Computed values

formula	symmetry	method	barium 5d density of states at the Fermi energy per eV per barium atom	lanthanum 5d density of states at the Fermi energy per eV per lanthanum atom	lanthanum 4f density of states at the Fermi energy per eV per lanthanum atom	rhodium 4d density of states at the Fermi energy per eV per rhodium atom	oxygen 2p density of states at the Fermi energy per eV per oxygen atom
Ba3LaRh2O9	P-3m1	r²SCAN	0.074	0.033	0.022	1.29	0.22